Simulation summary

We ran r²SCAN+rVV10 on In2BiAs [I-42d] and found that its density of states at the Fermi level is 0.004 per eV per atom.